{"formula": "Sc2BiS", "sg": "R-3m", "xc": "r2SCAN meta-GGA", "interband ε_2 averaged over 800–2500 nm": 13}